DFT results

[r2SCANh] Mo7In16SeO48 in Cmmm: unit cell volume = 1738 Å³, number of atoms in the cell = 144
[GGA-PBEsol] Na3AsS4 in Pmn21: unit cell volume = 430.1 Å³, number of formula units Z = 2
[SevenNet-l3i5 (machine-learned potential)] GeSiN2O in Cc: unit cell volume (20 atoms) = 262.4 Å³
[r2SCAN+rVV10] CeKBr5 in C2/c: unit cell volume (28 atoms) = 983.1 Å³
[optB86b-vdW] LiRbO in Cmce: conventional cell volume = 390.2 Å³, number of atoms in the cell = 24
[r2SCAN+rVV10] Lu4ReTe2 in I4/mcm: unit-cell volume = 755.4 Å³, number of atoms in the cell = 28
[rev-vdW-DF2] HgSiS in P3m1: unit cell volume = 70.47 Å³, number of atoms in the cell = 3
[r²SCAN] MgCeN2 in R-3m: cell volume V (hexagonal axes, Z = 3) = 163.7 Å³, volume per atom = 13.64 Å³